First-principles data

- BiCrO₃ (bismuth chromium oxide) (No. 62): r²SCAN+U shifted to the HSE06 gap lowest photon energy with direct absorption coefficient α_dir ≥ 1 μm⁻¹ 3.63 eV, calculated optical absorption onset relative to Eg 0.33 eV, lowest photon energy with direct absorption coefficient α_dir ≥ 10 μm⁻¹ 3.87 eV, direct absorption coefficient at 589 nm 0.00 per μm, maximum theoretical PV efficiency for a 0.5-micrometer-thick absorber (direct absorption only) 0.7 %
- FrMnBr₃ (francium manganese bromide) (No. 194): r²SCAN+U+rVV10 shifted to the HSE06 gap lowest photon energy with direct absorption coefficient α_dir ≥ 1 μm⁻¹ 4.77 eV, calculated optical absorption onset relative to Eg 0.05 eV, lowest photon energy with direct absorption coefficient α_dir ≥ 10 μm⁻¹ 4.92 eV, direct absorption coefficient at 589 nm 0.00 per μm, maximum theoretical PV efficiency for a 0.5-micrometer-thick absorber (direct absorption only) 0.0 %
- RbCr₃O₈ (rubidium chromium oxide) (No. 12): r²SCAN+U shifted to the HSE06 gap lowest photon energy with direct absorption coefficient α_dir ≥ 1 μm⁻¹ 3.25 eV, calculated optical absorption onset relative to Eg 0.11 eV, lowest photon energy with direct absorption coefficient α_dir ≥ 10 μm⁻¹ 3.35 eV, direct absorption coefficient at 589 nm 0.00 per μm, maximum theoretical PV efficiency for a 0.5-micrometer-thick absorber (direct absorption only) 2.5 %
- TlAc(BO3)2 (C2/c): r²SCAN shifted to the HSE06 gap lowest photon energy with direct absorption coefficient α_dir ≥ 1 μm⁻¹ 3.36 eV, calculated optical absorption onset relative to Eg 0.72 eV, lowest photon energy with direct absorption coefficient α_dir ≥ 10 μm⁻¹ 4.00 eV, direct absorption coefficient at 589 nm 0.00 per μm, maximum theoretical PV efficiency for a 0.5-micrometer-thick absorber (direct absorption only) 1.7 %
- Li₃B₇O₁₂ (No. 2): r²SCAN shifted to the HSE06 gap lowest photon energy with direct absorption coefficient α_dir ≥ 1 μm⁻¹ 8.16 eV, calculated optical absorption onset relative to Eg 0.70 eV, lowest photon energy with direct absorption coefficient α_dir ≥ 10 μm⁻¹ 9.03 eV, direct absorption coefficient at 589 nm 0.00 per μm, maximum theoretical PV efficiency for a 0.5-micrometer-thick absorber (direct absorption only) 0.0 %
- C17H12FNO3 (P21): r²SCAN+rVV10 shifted to the HSE06 gap lowest photon energy with direct absorption coefficient α_dir ≥ 1 μm⁻¹ 3.71 eV, calculated optical absorption onset relative to Eg 0.07 eV, lowest photon energy with direct absorption coefficient α_dir ≥ 10 μm⁻¹ 3.73 eV, direct absorption coefficient at 589 nm 0.00 per μm, maximum theoretical PV efficiency for a 0.5-micrometer-thick absorber (direct absorption only) 0.5 %
- α-cristobalite GeO₂: r²SCAN shifted to the HSE06 gap lowest photon energy with direct absorption coefficient α_dir ≥ 1 μm⁻¹ 5.90 eV, calculated optical absorption onset relative to Eg 0.45 eV, lowest photon energy with direct absorption coefficient α_dir ≥ 10 μm⁻¹ 6.31 eV, direct absorption coefficient at 589 nm 0.00 per μm, maximum theoretical PV efficiency for a 0.5-micrometer-thick absorber (direct absorption only) 0.0 %
- SrMg₁₄FeO₁₆ (strontium magnesium iron oxide) (No. 47): r²SCAN+U shifted to the HSE06 gap lowest photon energy with direct absorption coefficient α_dir ≥ 1 μm⁻¹ 4.52 eV, calculated optical absorption onset relative to Eg 1.49 eV, lowest photon energy with direct absorption coefficient α_dir ≥ 10 μm⁻¹ 5.90 eV, direct absorption coefficient at 589 nm 0.00 per μm, maximum theoretical PV efficiency for a 0.5-micrometer-thick absorber (direct absorption only) 0.0 %
- Cs3FeCl5 (I4/mcm): r²SCAN+U+rVV10 shifted to the HSE06 gap lowest photon energy with direct absorption coefficient α_dir ≥ 1 μm⁻¹ 3.99 eV, calculated optical absorption onset relative to Eg 0.36 eV, lowest photon energy with direct absorption coefficient α_dir ≥ 10 μm⁻¹ 5.94 eV, direct absorption coefficient at 589 nm 0.00 per μm, maximum theoretical PV efficiency for a 0.5-micrometer-thick absorber (direct absorption only) 0.0 %
- C8H7ClO2S (P21/c): r²SCAN+rVV10 shifted to the HSE06 gap lowest photon energy with direct absorption coefficient α_dir ≥ 1 μm⁻¹ 4.10 eV, calculated optical absorption onset relative to Eg 0.13 eV, lowest photon energy with direct absorption coefficient α_dir ≥ 10 μm⁻¹ 4.53 eV, direct absorption coefficient at 589 nm 0.00 per μm, maximum theoretical PV efficiency for a 0.5-micrometer-thick absorber (direct absorption only) 0.0 %
- Li₁₀PbSi₂O₁₀ (No. 12): r²SCAN shifted to the HSE06 gap lowest photon energy with direct absorption coefficient α_dir ≥ 1 μm⁻¹ 4.88 eV, calculated optical absorption onset relative to Eg 0.88 eV, lowest photon energy with direct absorption coefficient α_dir ≥ 10 μm⁻¹ 4.93 eV, direct absorption coefficient at 589 nm 0.00 per μm, maximum theoretical PV efficiency for a 0.5-micrometer-thick absorber (direct absorption only) 0.0 %
- AgBiZnF₆ (silver bismuth zinc fluoride) (No. 163): r²SCAN shifted to the HSE06 gap lowest photon energy with direct absorption coefficient α_dir ≥ 1 μm⁻¹ 5.03 eV, calculated optical absorption onset relative to Eg 0.44 eV, lowest photon energy with direct absorption coefficient α_dir ≥ 10 μm⁻¹ 5.47 eV, direct absorption coefficient at 589 nm 0.00 per μm, maximum theoretical PV efficiency for a 0.5-micrometer-thick absorber (direct absorption only) 0.0 %
- LaAl₂AmO₆ (lanthanum aluminum americium oxide) (No. 44): r²SCAN shifted to the HSE06 gap lowest photon energy with direct absorption coefficient α_dir ≥ 1 μm⁻¹ 3.11 eV, calculated optical absorption onset relative to Eg 0.46 eV, lowest photon energy with direct absorption coefficient α_dir ≥ 10 μm⁻¹ 3.17 eV, direct absorption coefficient at 589 nm 0.00 per μm, maximum theoretical PV efficiency for a 0.5-micrometer-thick absorber (direct absorption only) 2.8 %
- BaLa₂Sc₂O₇ (barium lanthanum scandium oxide) (No. 136): r²SCAN shifted to the HSE06 gap lowest photon energy with direct absorption coefficient α_dir ≥ 1 μm⁻¹ 5.50 eV, calculated optical absorption onset relative to Eg 0.17 eV, lowest photon energy with direct absorption coefficient α_dir ≥ 10 μm⁻¹ 6.21 eV, direct absorption coefficient at 589 nm 0.00 per μm, maximum theoretical PV efficiency for a 0.5-micrometer-thick absorber (direct absorption only) 0.0 %
- Rb₃Ba₂RuO₆ (rubidium barium ruthenium oxide) (No. 12): r²SCAN shifted to the HSE06 gap lowest photon energy with direct absorption coefficient α_dir ≥ 1 μm⁻¹ 3.00 eV, calculated optical absorption onset relative to Eg 0.09 eV, lowest photon energy with direct absorption coefficient α_dir ≥ 10 μm⁻¹ 3.07 eV, direct absorption coefficient at 589 nm 0.00 per μm, maximum theoretical PV efficiency for a 0.5-micrometer-thick absorber (direct absorption only) 3.3 %
- KTlBr4 (Pnna): r²SCAN+rVV10 shifted to the HSE06 gap lowest photon energy with direct absorption coefficient α_dir ≥ 1 μm⁻¹ 2.83 eV, calculated optical absorption onset relative to Eg 0.03 eV, lowest photon energy with direct absorption coefficient α_dir ≥ 10 μm⁻¹ 3.30 eV, direct absorption coefficient at 589 nm 0.00 per μm, maximum theoretical PV efficiency for a 0.5-micrometer-thick absorber (direct absorption only) 6.6 %